Simulation summary

Crystal & Method & Remark & Double layer's capacitance in RPBE [μF/cm²] & Potential of zero charge in RPBE [V] \\
\hline
CuAu II & RPBE & on (1 1 10) & 14.8 & 0.05 \\